monoclinic Y6BiAs3P2 (space group C2/m) / r2SCAN+rVV10 / yttrium 4d occupation number per atom 1.9 / bismuth 6s occupation number per atom 1.5 / bismuth 6s band centre (filled states only, Fermi level at zero) -10.69 eV / bismuth 6p occupation number per atom 3.8 / bismuth 6p band centre (filled states only, Fermi level at zero) -2.02 eV / arsenic 4s occupation number per atom 1.5
tetragonal Sc5Au4Sn (space group P4/mmm) / r2SCAN meta-GGA / interband ε_2 at 0.5 eV 85 / interband ε_2 at 0.75 eV 35 / interband ε_2 at 1 eV 22 / interband ε_2 at 1.25 eV 18 / interband ε_2 at 1.5 eV 15 / interband ε_2 at 2 eV 11
tetragonal neodymium monoantimonide (NdSb) (space group P4/mmm) / r2SCAN+rVV10 / bulk resistivity times mean free path along the axis where the product is largest 47.1 ×10⁻¹⁶ Ω m²
orthorhombic C9H11ClCu2O10 (space group Cmcm) / r2SCAN+rVV10 / effective mass of electrons 12.00 m₀